formula & symmetry & functional & result \\
\hline
tin vanadium fluoride (SnVF6) & R-3, #148 & r2SCAN+U & unit cell volume (hexagonal axes) 361.9 Å³; number of formula units Z 3 \\
lanthanum indium selenide (La5InSe4) & I4/m, #87 & PBEsol & cell volume V (20 atoms) 571.4 Å³ \\
indium iron cobalt nitride (In2FeCo9N3) & P-3m1, #164 & MACE-MPA-0 (machine-learned potential) & unit-cell volume 164.6 Å³; number of atoms in the cell 15 \\
AlBrI2 & Cm & r2SCAN+D3(BJ) & unit cell volume 306.2 Å³; number of formula units Z 2 \\
Zn5S4Se & I-4, #82 & Stillinger-Weber (force field) & unit cell volume 411.7 Å³; number of formula units Z 2 \\
intermetallic Hf2WIn & P4/mmm, #123 & r²SCAN & unit-cell volume (Z = 1) 79.63 Å³; volume per atom 19.91 Å³ \\
intermetallic TiTa3 & P4/mmm, #123 & MACE-MPA-0 (machine-learned potential) & cell volume 71.22 Å³; number of formula units Z 1 \\
wurtzite CdS & - & PBE & conventional cell volume (4 atoms) 104.2 Å³; volume per atom 26.04 Å³ \\
magnesium sulfide (MgS) & F-43m, #216 & PET-OMat-S+D3(BJ) (machine-learned potential) & unit cell volume 178.0 Å³; number of atoms in the cell 8 \\
SnGe2S5Te & P1, #1 & r2SCAN+D3(BJ) & unit-cell volume (Z = 1) 202.6 Å³ \\
chromium oxide (CrO3) & Ama2, #40 & r2SCAN+rVV10 & cell volume V 219.7 Å³; number of formula units Z 4 \\
titanium tin carbide (Ti4SnC3) & P6_3/mmc, #194 & r²SCAN & cell volume V 199.7 Å³; number of formula units Z 2; volume per atom 12.48 Å³ \\
intermetallic Li2Ag & P6/mmm, #191 & PBEsol & unit-cell volume (Z = 1) 46.92 Å³; volume per atom 15.64 Å³ \\
C15 CaPd2 & - & r²SCAN & volume of the unit cell (24 atoms) 453.1 Å³ \\
tungsten rhenium selenide (WReSe4) & Cm, #8 & PBE+D3(BJ) & unit cell volume (12 atoms) 236.4 Å³; volume per atom 19.70 Å³ \\
rubidium beryllium fluoride (Rb3BeF5) & I4/mcm, #140 & r²SCAN & cell volume 621.4 Å³; number of atoms in the cell 36 \\
lead fluoride (PbF3) & Fm-3m, #225 & PBEsol & unit cell volume 723.3 Å³; number of atoms in the cell 32; volume per atom 22.60 Å³ \\
intermetallic CuNiZn2 & P4/mmm, #123 & HSE06 & cell volume (4 atoms) 49.81 Å³ \\
calcium gold palladium germanide (CaAuPdGe2) & I-4m2, #119 & r²SCAN & unit cell volume (Z = 2) 195.5 Å³ \\
WS4 & Cm & r2SCAN+rVV10 & unit cell volume (Z = 6) 621.3 Å³; volume per atom 20.71 Å³ \\
ZnSn3O4 & P4mm & optB88-vdW & conventional cell volume (Z = 1) 151.9 Å³ \\
B4 MgSe & - & LDA & unit cell volume (4 atoms) 101.3 Å³; volume per atom 25.32 Å³ \\
intermetallic Nb2Fe3Pt3 & Pmmm, #47 & PBEsol & volume of the conventional unit cell (8 atoms) 110.3 Å³ \\
In4SnTe4 & Pa-3 & LDA & conventional cell volume (Z = 8) 2340 Å³; volume per atom 32.51 Å³ \\
hafnium zirconium vanadium telluride (HfZrVTe6) & R3, #146 & rev-vdW-DF2 & unit-cell volume (hexagonal axes, Z = 3) 762.8 Å³ \\
barium rhodium silver nitride (Ba2RhAgN) & P4/mmm, #123 & PBEsol & cell volume (Z = 1) 121.5 Å³; volume per atom 24.31 Å³ \\
InGaBi2 & Pmm2 & PBEsol & conventional cell volume 138.3 Å³; number of atoms in the cell 4 \\
BCl3 & P6_3/m, #176 & PET-MAD-S 1.6 (machine-learned potential) & unit cell volume (Z = 2) 193.2 Å³ \\
GeSi5 & P2/c, #13 & r2SCAN+rVV10 & cell volume V 245.1 Å³; number of atoms in the cell 12; volume per atom 20.42 Å³ \\
zirconium tin platinum selenide (ZrSnPt3Se10) & P3m1, #156 & vdW-DF3-opt1 & volume of the unit cell 333.5 Å³; number of atoms in the cell 15 \\
BaAu2InSn & P4/nmm & r²SCAN & unit cell volume (10 atoms) 264.9 Å³ \\
VBrCl2 & C2/m & r2SCAN+U & unit cell volume (Z = 4) 411.8 Å³ \\